DFT results

We ran MS1 on TiW2 in P-3m1 and found that its volume of the unit cell is 47.29 Å³, its number of formula units Z is 1 and its volume per atom is 15.76 Å³. We ran PET-OMat-S (machine-learned potential) on Ag7 Hg1 Sc2 Y2 in P1 and found that its volume of the unit cell is 247.9 Å³ and its number of atoms in the cell is 12. We ran r²SCAN on Sc2O3 in R-3 and found that its volume of the unit cell (hexagonal axes, Z = 6) is 368.9 Å³. We ran r²SCAN on Ir3 Pu2 Si1 in R-3m and found that its volume of the unit cell (hexagonal axes, 18 atoms) is 312.3 Å³. We ran SevenNet-l3i5 (machine-learned potential) on Br2 Cs2 I4 Ta1 in C2/m and found that its volume of the unit cell (Z = 2) is 787.3 Å³. When PdCo3Ni3 in R3m is calculated with SevenNet-0 (machine-learned potential), the volume of the unit cell (hexagonal axes, 21 atoms) is 247.0 Å³ and the volume per atom is 11.76 Å³. We ran r²SCAN on MgSc3O4 in Pm-3m and found that its volume of the unit cell (Z = 1) is 86.08 Å³. When BiTeI (bismuth telluroiodide) in Pnma is calculated with r2SCAN+D4, the volume of the unit cell (Z = 4) is 454.2 Å³. We ran r2SCAN+D3(BJ) on Ga1 S2 in P-1 and found that its volume of the unit cell is 132.7 Å³, its number of atoms in the cell is 6 and its volume per atom is 22.11 Å³. When As1 P4 in I4/mmm is calculated with AM05, the volume of the unit cell is 172.9 Å³ and the number of atoms in the cell is 10. We ran PBEsol on ordered W0.75Mo0.25S3 in P4 and found that its volume of the unit cell is 383.9 Å³ and its number of atoms in the cell is 16. When Au2 Sn1 Ti1 in P4/mmm is calculated with r2SCAN-L, the volume of the unit cell (4 atoms) is 74.47 Å³ and the volume per atom is 18.62 Å³.